According to r²SCAN, La3Co4Ge4 [I4/mmm] has a conventional cell volume of 425.3 Å³ and a number of formula units Z of 2.
According to r²SCAN+U, TlSr2CoO5 [P4/mmm] has a conventional cell volume of 244.8 Å³, a number of formula units Z of 2 and a volume per atom of 13.60 Å³.
At the B3PW91 level, CsLiZrF6 [P312] shows a conventional cell volume of 175.3 Å³ and a number of atoms in the cell of 9.
At the MACE-MPA-0 (machine-learned potential) level, BaSrHf2S6 [P-6m2] shows a conventional cell volume (10 atoms) of 256.0 Å³.
At the GGA-PBEsol level, TiAuZnAl [Pmmm] shows a conventional cell volume (Z = 1) of 61.37 Å³.
According to r²SCAN+rVV10, BaSn2GeBr8 [P2/m] has a conventional cell volume of 418.9 Å³ and a number of formula units Z of 1.
According to GGA-PBEsol, Zr3TiTa4Ge4 [Amm2] has a conventional cell volume of 428.8 Å³ and a number of atoms in the cell of 24.
According to r²SCAN, RuSe2 [Pa-3] has a conventional cell volume of 212.9 Å³ and a number of formula units Z of 4.
According to OFR2, Tl3TaS4 [I-43m] has a conventional cell volume (Z = 2) of 445.8 Å³ and a volume per atom of 27.86 Å³.
At the r²SCAN level, FePdP6 [C2/m] shows a conventional cell volume of 494.4 Å³ and a number of atoms in the cell of 32.
At the rev-vdW-DF2 level, ZrSn3Se6Te2 [P1] (remark: doubtful: the cells may differ in a second way, such as a distortion that only some of them made, so their differences needn't come from the stated change) shows a conventional cell volume (Z = 1) of 325.2 Å³ and a volume per atom of 27.10 Å³.
At the r²SCAN level, NpTa2O6 [P4/mmm] shows a conventional cell volume of 123.8 Å³ and a number of atoms in the cell of 9.